At the PBEsol+DMFT level, tetragonal YFe2Al2C in P4/mmm, no. 123 shows a Sommerfeld coefficient γ of 12.030 mJ/(mol K²).

At the r2SCAN+rVV10 level, orthorhombic CsSmCdSe3 in Cmcm, no. 63 shows a CV,m at 50 K of 75.0 J/(mol K), a CV,m at 100 K of 119.4 J/(mol K), a CV,m at 200 K of 140.4 J/(mol K), a CV,m at 298 K of 145.2 J/(mol K), a CV,m at 600 K of 148.8 J/(mol K) and a CV,m at 1000 K of 149.4 J/(mol K).

According to r²SCAN, MnAu12Zn3 in P-6m2 has an energy above the convex hull of 29 meV/atom, an E_coh per atom of 3.19 eV per atom, a density of states at the Fermi level of 0.28 per eV per atom, a band value of the electronic specific heat coefficient of 10.4 mJ/(mol K²), a ρ of 16.22 g/cc and a formation energy per atom including spin-orbit coupling of -0.152 eV per atom.

At the r²SCAN level, Co4AlGe in Pmc21 shows an energy above the convex hull of 121 meV/atom, an E_coh per atom of 4.49 eV per atom, a density of states at the Fermi level of 0.56 per eV per atom, a band value of the electronic specific heat coefficient of 7.92 mJ/(mol K²) and a ρ of 8.08 g/cc.

At the r²SCAN level, monoclinic CaWB3 in P2_1/m, no. 11 shows an energy above the convex hull of 0.0 meV/atom, an E_coh per atom of 6.13 eV per atom, a density of states at the Fermi level of 0.24 per eV per atom, a band value of the electronic specific heat coefficient of 2.80 mJ/(mol K²), a ρ of 7.44 g/cc and a formation energy per atom including spin-orbit coupling of -0.396 eV per atom.

At the r²SCAN level, tetragonal ScZrTi2Bi2 in I4mm, no. 107 shows an energy above the convex hull of 55 meV/atom, an E_coh per atom of 4.38 eV per atom, a density of states at the Fermi level of 0.52 per eV per atom, a band value of the electronic specific heat coefficient of 7.32 mJ/(mol K²), a ρ of 8.13 g/cc and a formation energy per atom including spin-orbit coupling of -0.407 eV per atom.

According to PBEsol+DMFT, orthorhombic FeCoB2 in Amm2, no. 38 has a Sommerfeld coefficient γ of 8.728 mJ/(mol K²).

According to PBEsol+DMFT at 600 K with a fixed double counting, orthorhombic dicobalt silicide (Co2Si) has a proportion of states on the magnetic ions at the poorer edge of the DMFT band gap, defined as 0 if the gap is absent or set by a broad band of 0.00 % and an electronic heat capacity coefficient by DMFT of 14.43 mJ/(mol K²).